Simulation summary

Crystal  Symmetry  Method  Result
monoclinic MgSn(AsO4)2  C2/m  r2SCAN meta-GGA  vibrational free energy (50 K) 78 meV/atom; vibrational free energy (100 K) 77 meV/atom; vibrational free energy (200 K) 69 meV/atom; vibrational free energy (298 K) 55 meV/atom; vibrational free energy (600 K) -23 meV/atom; vibrational free energy (1000 K) -180 meV/atom
trigonal AgScS2  P-3m1  r2SCAN meta-GGA  vibrational free energy (50 K) 32 meV/atom; vibrational free energy (100 K) 27 meV/atom; vibrational free energy (200 K) 7 meV/atom; vibrational free energy (298 K) -25 meV/atom; vibrational free energy (600 K) -162 meV/atom; vibrational free energy (1000 K) -404 meV/atom
triclinic In2Cr3F8  P-1  r2SCAN+U+rVV10  vibrational free energy (50 K) 43 meV/atom; vibrational free energy (100 K) 39 meV/atom; vibrational free energy (200 K) 21 meV/atom; vibrational free energy (298 K) -6 meV/atom; vibrational free energy (600 K) -129 meV/atom; vibrational free energy (1000 K) -349 meV/atom
orthorhombic K3LuSb2  Ibam  r2SCAN+rVV10  vibrational free energy (50 K) 16 meV/atom; vibrational free energy (100 K) 7 meV/atom; vibrational free energy (200 K) -25 meV/atom; vibrational free energy (298 K) -69 meV/atom; vibrational free energy (600 K) -248 meV/atom; vibrational free energy (1000 K) -545 meV/atom
monoclinic K2Mn3S4  P2/c  r2SCAN meta-GGA  vibrational free energy (50 K) 33 meV/atom; vibrational free energy (100 K) 28 meV/atom; vibrational free energy (200 K) 9 meV/atom; vibrational free energy (298 K) -21 meV/atom; vibrational free energy (600 K) -155 meV/atom; vibrational free energy (1000 K) -392 meV/atom
monoclinic MnP4O11  P21/c  r2SCAN+U  vibrational free energy (50 K) 99 meV/atom; vibrational free energy (100 K) 98 meV/atom; vibrational free energy (200 K) 89 meV/atom; vibrational free energy (298 K) 75 meV/atom; vibrational free energy (600 K) 2 meV/atom; vibrational free energy (1000 K) -145 meV/atom
orthorhombic phosphenic fluoride  P212121  r2SCAN+rVV10  vibrational free energy (50 K) 97 meV/atom; vibrational free energy (100 K) 95 meV/atom; vibrational free energy (200 K) 85 meV/atom; vibrational free energy (298 K) 69 meV/atom; vibrational free energy (1000 K) -164 meV/atom
tetragonal hafnium germanate  I41/amd  r2SCAN meta-GGA  vibrational free energy (50 K) 74 meV/atom; vibrational free energy (100 K) 73 meV/atom; vibrational free energy (200 K) 65 meV/atom; vibrational free energy (298 K) 50 meV/atom; vibrational free energy (600 K) -32 meV/atom; vibrational free energy (1000 K) -194 meV/atom